r2SCAN+U+rVV10 run on orthorhombic CsRb₂MoCl₆ (space group Pmmn) finished: minimum molybdenum–chlorine bond distance d_min = 2.46 angstrom, minimum rubidium–chlorine bond distance d_min = 3.21 angstrom, minimum cesium–chlorine bond distance d_min = 3.32 angstrom
r²SCAN run on tetragonal LaGdCu₂O₂Te₂ (space group P4mm) finished: ΔEf = -2.03 eV atom⁻¹
HSE06+BSE run on monoclinic CCl₃F₃Ge (space group C2/m), in the CCl₃F₃Si lattice finished: binding energy of the lowest zero-momentum exciton = 2.543 eV, energy of the first bright exciton = 4.033 eV, real part of the complex refractive index at 589 nm with excitonic effects = 1.702
r²SCAN run on MgNbTeO6 (space group P-31c) finished: MFA critical temperature Tc = 258 K, Curie-Weiss temperature θCW = 151 K
r2SCAN+rVV10 run on orthorhombic Dy₃NSe₃ (space group Pnma) finished: ΔEf = -2.17 eV atom⁻¹
r2SCAN+rVV10 run on cubic Mn₂CoIn (space group F4̄3m), ε_biax = -1.5% in the (111) plane (remark: not the ground state) finished: density of electronic states g(E) within roughly 0.2 eV on either side of the Fermi level = 0.606 states/eV per atom, average Fermi velocity = 3.634 10⁵ m/s, spin polarization ratio near the Fermi energy = -33.10 %, largest local magnetic moment (spin contribution) = 3.740 μB, energy relative to the unstrained structure = 4.232 meV/atom, average in-plane normal stress (+ tensile, − compressive) = -3.618 GPa
r²SCAN run on BaSr2ZnO4 (space group Cmcm) finished: Ba 5p electron count per atom (filled states) = 5.9, band center ε_5p − E_VBM of occupied Ba states = -11.19 eV, Zn 3d electron count per atom (filled states) = 9.9, band center ε_3d − E_VBM of occupied Zn states = -5.00 eV, O 2p electron count per atom (filled states) = 5.4, band center ε_2p − E_VBM of occupied O states = -1.09 eV
r2SCAN+rVV10 with HSE06 band edges run on aluminum phosphide (110) (F4̄3m)/zinc telluride (110) (F4̄3m) stack finished: valence band offset (AlP relative to ZnTe) = -0.600 eV, conduction band offset (AlP relative to ZnTe) = -0.368 eV
r2SCAN+U run on monoclinic Y₂MnPdO₆ (space group P2₁/c) finished: Pugh's ratio B/G = 2.53, longitudinal wave speed cL = 6.75 km s⁻¹, transverse elastic wave velocity vt = 3.44 km s⁻¹, average speed of sound = 3.85 km s⁻¹, Debye characteristic temperature = 507 K, minimum lattice thermal conductivity = 1.5 W m⁻¹ K⁻¹
GGA-PBEsol run on CuInTe2 (space group I-42d), -0.5% biaxial strain in the (110) plane finished: lowest zone-centre optic mode frequency (negative when imaginary) = 47.37 1/cm
r2SCAN+rVV10 run on silver(111)/silicon carbide (110) (zinc blende structure) (remark: this method failed its lab check) finished: work of separation = 1.86 J/m2, Wad (capped at 2γ_metal) = 1.86 J/m2, Young contact angle θY = 60 deg; vs experimental value: Ag on SiC: work of adhesion = 0.35 J/m² (1373 K, liquid metal)
r2SCAN+U shifted to the HSE06 gap run on GaCrNbO6 (space group P42nm) finished: long-wavelength limit of the optical refractive index n∞ = 2.49, high-frequency dielectric constant ε∞ = 6.22, 589 nm refractive index = 2.84, static electronic birefringence = 0.040, Δn(589 nm) = 0.052, direct absorption edge (α = 1 μm⁻¹) = 1.78 eV
r²SCAN run on hexagonal TbMn₆Ge₆ (space group P6/mmm) finished: shear modulus G = 96.4 GPa, Young's modulus (Y) = 233 GPa, Poisson's ratio σ = 0.21, crystallographic density Dx = 8.09 g/cc, bulk modulus = 132 GPa, universal elastic anisotropy index = 0.12
HSE06 + SOC run on orthorhombic Mg₆Sn₂Si (space group Immm), conduction-band electrons finished: maximum PF/τ at 300 K with a Seebeck coefficient of at least 100 μV/K in magnitude = 27 ×10¹⁰ W/(m K² s)
r²SCAN run on hexagonal Ti₆MnSb₂ (space group P6̄2m) finished: density of electronic states g(E) within roughly 0.2 eV on either side of the Fermi level = 1.010 states/eV per atom
r²SCAN run on trigonal BaLaNi₂As₂(112̄0) slab (space group P3̄m1), 8.2 Å thick film finished: mean NN distance = 2.573 angstrom, distance between the top and bottom atomic planes of the slab = 6.667 angstrom, minimum interatomic distance = 2.287 angstrom
r2SCAN+rVV10 run on monoclinic K₂U₂HfS₆ (space group C2/m) finished: ⟨V_Bader⟩(K) = 21.7 Å3, ⟨V_Bader⟩(U) = 21.0 Å3, ⟨V_Bader⟩(Hf) = 12.8 Å3, ⟨V_Bader⟩(S) = 32.4 Å3
r2SCAN+SOC run on HfScPdAu3 (space group Imm2) finished: average volume per atom = 17.8 Å3/atom
r²SCAN run on trigonal Sr₃Pr₄O₉ (space group P3̄m1) finished: ΔEf = -3.34 eV atom⁻¹
r2SCAN+rVV10 run on orthorhombic TlAgMgSe₂ (space group Cmme) finished: energy above the convex hull = 88 meV/atom, cohesive energy Ec = 3.23 eV atom⁻¹, crystallographic density Dx = 6.25 g/cc, SOC-corrected formation energy = -0.649 eV atom⁻¹
r²SCAN run on tetragonal ordered CuIn₀.₅Al₀.₅Te₂ (space group I4̄) finished: lattice contribution to the thermal conductivity at 300 K, maximized over direction (Boltzmann equation, r2SCAN functional) = 7.62 W m⁻¹ K⁻¹
r²SCAN run on rhombohedral Sc₄NiPd₂ (space group R3̄m) finished: modulus of the palladium nuclear quadrupole coupling e²Qq/h = 16.5 MHz, highest nuclear quadrupole resonance frequency of palladium = 4.96 MHz
GGA-PBEsol run on PdPt5Ag2 (space group Immm), +0.8% uniaxial strain along [001] finished: density of electronic states g(E) within roughly 0.2 eV on either side of the Fermi level = 0.951 states/eV per atom, energy relative to the unstrained structure = 0.497 meV/atom, σ_uniaxial (tensile > 0) = 1.276 GPa
r²SCAN run on monoclinic Ce₂PuN₂Se₂ (space group C2/m) finished: magnitude of the Ce spin magnetic moment with spin-orbit coupling = 0.79 μB, magnitude of the Pu spin magnetic moment with spin-orbit coupling = 3.53 μB, total spin magnetic moment with spin-orbit coupling = 5.82 μB per formula unit